Simulation summary

| formula | symmetry | system | functional | result |
|---|---|---|---|---|
| orthorhombic intermetallic Y5Ag2Ga2 | Cmce | - | DFT-r2SCAN | ħω_p (intraband, unscreened) 2.14 eV; lowest unscreened intraband plasma energy over electric-field directions 1.65 eV; energy of the lowest-lying plasmon 12.65 eV; plasmonic quality factor −ε1/ε2 at 633 nm 0.33; fraction of incident sunlight absorbed by an opaque specimen 44 %; visible transmittance T_vis at a film thickness of 10 nm 37 % |
| rhombohedral cesium rubidium silver antimonide (Cs2RbAg3Sb2) | R-3m | - | r2SCAN+rVV10 shifted to the HSE06 gap | calculated absorption threshold measured from the band-gap energy 0.42 eV; direct optical absorption onset E_onset at 10 μm⁻¹ 2.36 eV; direct-transition absorption coefficient α(589 nm) 0.83 per μm; η_max of an ideal 0.5 μm thick solar cell (direct transitions only) 16.3 % |
| tetragonal intermetallic Mn2CuAl | P4mm | - | DFT-r2SCAN | average Bader charge of Mn 0.04 e; average Bader charge of Cu -0.97 e; average Bader charge of Al 0.89 e |
| CaBiCrO5 | P21/c | - | r2SCAN+U | conduction-band effective mass 7.30 m_0 |
| V3B4 | Immm | - | DFT-r2SCAN | interband contribution to ε2 at 0.5 eV 38; interband contribution to ε2 at 0.75 eV 29; interband contribution to ε2 at 1 eV 33; interband contribution to ε2 at 1.25 eV 27; interband contribution to ε2 at 1.5 eV 24; interband contribution to ε2 at 2 eV 24 |
| AlVO4 | Cmcm | electrons | HSE06+SOC | thermoelectric power at 600 K and a carrier density of 1e+18 cm⁻³ -860 μV/K; thermoelectric power at 600 K and a carrier density of 1e+19 cm⁻³ -662 μV/K; thermoelectric power at 600 K and a carrier density of 1e+20 cm⁻³ -464 μV/K; thermoelectric power at 600 K and a carrier density of 1e+21 cm⁻³ -269 μV/K |
| GaAs/Ge(110) heterojunction with Si replacing an interfacial Ge atom | - | 1.46 x 10^14 cm^-2 | DFT-r2SCAN | energy of the substitutional solute deep inside the Ge region, relative to the primary interface site 0.04 eV; impurity energy with respect to the principal interfacial site for Ge-site substitution in the fourth atomic plane of germanium 0.04 eV; E(Ge site, 2nd atomic layer of Ge) − E(main interface site) 0.04 eV; energy difference ΔE for Ge-site substitution in the first Ge atomic layer, measured from the main interface site 0.00 eV |
| tetragonal CdBaAsF | P4/nmm | - | DFT-r2SCAN | vib. free energy (50 K) 24 meV per atom; vib. free energy (100 K) 19 meV per atom; vib. free energy (200 K) -5 meV per atom; vib. free energy (298 K) -41 meV per atom; vib. free energy (600 K) -193 meV per atom; vib. free energy (1000 K) -455 meV per atom |